{"formula": "rhombohedral PbCdF6", "sg": "No. 148", "xc": "r²SCAN+rVV10", "total magnetic moment [μB/formula unit]": 0.00}
{"formula": "monoclinic PbCu4(SeO3)4Br2", "sg": "No. 15", "xc": "r²SCAN", "total magnetic moment [μB/formula unit]": 0.00}
{"formula": "ferberite (FeWO4)", "sg": "P2/c", "xc": "r²SCAN+U", "total magnetic moment [μB/formula unit]": 0.00}
{"formula": "tetragonal CaMgSn2O6", "sg": "No. 123", "xc": "r²SCAN", "total magnetic moment [μB/formula unit]": 0.00}
{"formula": "tetragonal Cs3NiO2", "sg": "No. 136", "xc": "WC", "total magnetic moment [μB/formula unit]": 1.00}
{"formula": "CuCr2O4(SO4)2", "sg": "P21/c", "xc": "r²SCAN", "remark": "the magnetic order is undecided", "total magnetic moment [μB/formula unit]": 1.00}
{"formula": "orthorhombic AgIn2S3Br", "sg": "No. 44", "xc": "r²SCAN", "total magnetic moment [μB/formula unit]": 0.00}
{"formula": "rhombohedral CrBr3", "sg": "No. 148", "xc": "GGA-PBE", "total magnetic moment [μB/formula unit]": 3.0}